First-principles data

Calculations on the calcium rhodium silicide CaRhSi in P213, no. 198 with DFT (r2SCAN) yield an average volume per atom of 20.9 Å³ per atom.